Simulation summary

Within r²SCAN, Dy3CS2 (space group Immm) (remark: 4f levels left out) is found to have a theoretical bandgap of 0.0 eV.
Within HSE06, Nb3VC2Si2 (space group Pm) is found to have a theoretical bandgap of 0.0 eV.
Within r²SCAN, Pb(SCN)Cl (space group Pnma) is found to have a theoretical bandgap of 3.4 eV.
Sn3Ge2S5Se5 (space group Cm) was studied in r²SCAN+D3(BJ), where its theoretical bandgap equals 0.6 eV.